Calculated properties

Q: What does r2SCAN+U give for BaCuFeO3 (I4/mmm)?
A: The computed least direct gap is 0.36 eV.